DFT results

Nd2MgTiO6 in P21/m
functional: r²SCAN
cell volume: 239.8 Å³
number of atoms in the cell: 20
volume per atom: 11.99 Å³

ordered Hf0.25Zr0.5Ti0.25O2 in P2
functional: GGA-PBEsol
cell volume (12 atoms): 160.6 Å³
volume per atom: 13.38 Å³

GdSc15O24 in C2
functional: r²SCAN
cell volume (80 atoms): 969.6 Å³
volume per atom: 12.12 Å³

Nb3Pd in Pm-3n
functional: r²SCAN
cell volume: 138.6 Å³
number of atoms in the cell: 8

SrTaF7 in P21/m
functional: PET-MAD-S 1.6+D3(BJ) (machine-learned potential)
cell volume (18 atoms): 232.1 Å³

In3B2As5 in Imm2
functional: LDA
cell volume: 421.7 Å³
number of atoms in the cell: 20

Sr2Ir3Ag in R-3m
functional: PET-OMat-S (machine-learned potential)
cell volume (hexagonal axes, Z = 3): 361.6 Å³
volume per atom: 20.09 Å³

BaCuZn3 in Pm-3m
functional: LDA+SOC
cell volume: 101.2 Å³
number of atoms in the cell: 5

WTi2ZrC4 in R3m
functional: MACE-MPA-0 (machine-learned potential)
cell volume (hexagonal axes, 24 atoms): 262.1 Å³

Sr2FeTaO6 in P21/c
functional: r2SCAN+U
cell volume (Z = 2): 250.6 Å³

AsO2Cl3 in Cc
functional: r²SCAN
cell volume (24 atoms): 615.8 Å³

InPCl8 in I-4
functional: r2SCAN+rVV10
cell volume (20 atoms): 596.4 Å³